Computed values

MnPdAu (Cm) by DFT-r2SCAN -> C44 80.6 GPa, C55 45.8 GPa, C66 79.2 GPa, C15 -0.1 GPa, C25 1.3 GPa, C35 1.6 GPa
Sr2Cu4Ge3Sb (P-4m2) by DFT-r2SCAN -> C11 122 GPa, C12 46.5 GPa, C13 57.6 GPa, C33 121 GPa, C44 37.3 GPa, C66 38.3 GPa
La₄SnSbTe₂ (P2/m) by r2SCAN+rVV10 -> C44 48.1 GPa, C55 47.4 GPa, C66 33.0 GPa, C15 -20.9 GPa, C25 20.1 GPa, C35 -0.5 GPa
Y₂CoNiSi₄ (Amm2) by DFT-r2SCAN -> C11 231 GPa, C12 68.9 GPa, C13 113 GPa, C22 200 GPa, C23 90.6 GPa, C33 218 GPa
Zr₂BN (Cmcm) by DFT-r2SCAN -> C44 133 GPa, C55 188 GPa, C66 121 GPa
Sr₃Sb₄ (Fdd2) by r2SCAN+rVV10 -> C11 60.2 GPa, C12 23.0 GPa, C13 18.3 GPa, C22 68.1 GPa, C23 18.3 GPa, C33 61.5 GPa
Ba₃W₂O₉ (R-3m) by DFT-r2SCAN -> C11 222 GPa, C12 72.8 GPa, C13 60.0 GPa, C33 167 GPa, C44 50.7 GPa, C14 -13.4 GPa
GeSi₂S₆ (C2/c) by DFT-r2SCAN -> C11 54.4 GPa, C12 26.0 GPa, C13 16.8 GPa, C22 45.8 GPa, C23 15.1 GPa, C33 45.2 GPa
Ba₆PdS₅ (C2/m) by r2SCAN+rVV10 -> C46 10.9 GPa
Y₃ZnGa₂ (P-3m1) by DFT-r2SCAN -> C11 138 GPa, C12 42.4 GPa, C13 30.0 GPa, C33 149 GPa, C44 35.5 GPa, C14 -16.7 GPa
CuAg3Zn12 (P4/mmm) by DFT-r2SCAN -> C11 126 GPa, C12 88.4 GPa, C13 91.6 GPa, C33 121 GPa, C44 43.6 GPa, C66 44.3 GPa
scotlandite (PbSO₃) by DFT-r2SCAN -> C46 2.3 GPa